1. MgPd$_{8}$As$_{2}$ in No. 8: r²SCAN N_4d(E$_{F}$) of Pd in states/(eV·Pd atom) 0.28, N_4s(E$_{F}$) of As in states/(eV·As atom) 0.095, N_4p(E$_{F}$) of As in states/(eV·As atom) 0.38
2. SrYRh2In4 in Amm2: r²SCAN hyperbolic spectral bandwidth Δ(ħω) 0.00 eV, absorptive part ε$_{2}$ of the interband dielectric function averaged from 800 to 2500 nm 30
3. Co(0001) contact to single-layer ZrSe$_{2}$: r2SCAN+rVV10 unrelaxed W$_{sep}$ 1.255 J/m2, equilibrium interlayer distance d$_{eq}$ 2.243 angstrom, contact work function 5.043 eV, change in vacuum level upon adsorption of the 2D material -0.034 eV
4. La$_{10}$Si$_{8}$N$_{3}$ in No. 189: r²SCAN unscreened Drude plasma energy 1.60 eV, minimum principal-axis bare plasma energy ħω_p,min 1.39 eV, energy of the lowest plasmon mode 12.59 eV, total solar absorptance of an opaque surface 57 %, luminous transmittance T$_{lum}$ for a 10 nm thin film 34 %, hyperbolic spectral bandwidth Δ(ħω) 0.00 eV
5. SnNbCl$_{6}$ in No. 12: r2SCAN+rVV10 minimum Nb–Cl interatomic distance 2.41 angstrom, minimum Sn–Cl interatomic distance 2.79 angstrom
6. Li$_{4}$MnTe$_{3}$ in No. 164: r2SCAN+rVV10 mean atomic volume 24.6 Å^3/atom
7. MnPdCuAu in No. 119: r²SCAN modulus of the palladium nuclear quadrupole coupling e²Qq/h 62.5 MHz, Pd NQR frequency ν$_{NQR}$ (highest line) 18.7 MHz, V$_{zz}$ at the Cu nucleus -1.81 ×10²¹ V/m², η$_{Q}$(Cu) 0.00, modulus of the copper nuclear quadrupole coupling e²Qq/h 9.63 MHz, Cu NQR frequency ν$_{NQR}$ (highest line) 4.81 MHz
8. MgY$_{2}$SiO$_{6}$ in No. 148: SevenNet-l3i5+D3(BJ) (machine-learned potential) formation enthalpy -3.23 eV per atom